DFT results

When the (10-11) surface of BaZnGe [P63/mmc] (ending in half a plane of Ba over Zn) is calculated with r2SCAN meta-GGA, the WF is 2.4 eV.

When CsHo2Te3 [R3m, no. 160] is calculated with r2SCAN meta-GGA, the spin polarization P of the electric current (P < 0 for minority spin) is 0.00 %, the smallest principal value of the plasma frequency tensor is 0.28 eV, the intraband plasma frequency maximised over crystal directions is 3.35 eV, the ρλ product is 40.4 10⁻¹⁶ Ω m², the resistivity–mean free path product along the most favorable axis is 27.1 10⁻¹⁶ Ω m² and the RMS Fermi velocity vF,rms is 6.07 10⁵ m/s.